Computed values

r²SCAN+U shifted to the HSE06 gap run on Sr₂YCu₂CoO₇ (Fmmm) finished: refractive index na at 589 nm = 2.47, RI at 589 nm (along b) = 2.45, nc(589 nm) = 2.11
rVV10 run on V₂NbWTe₈ (Pmm2) finished: cell parameter a = 3.666 angstrom, b-axis lattice constant = 13.90 angstrom, c lattice constant = 6.339 angstrom, volumetric mass density = 7.195 g/cm^3, average distance from each atom to its closest neighbor = 2.761 angstrom, W–neighbour distance averaged over the 6 closest atoms = 2.782 angstrom